First-principles data

r2SCAN predicts that Al2 Ba7 O19 Sc6 (P6₃/mmc, no. 194) has a volume of the unit cell (68 atoms) of 1028 Å³ and a volume per atom of 15.12 Å³. r2SCAN gives AgGaCr4Se8 (F-43m) a volume of the unit cell of 1207 Å³ and a number of atoms in the cell of 56.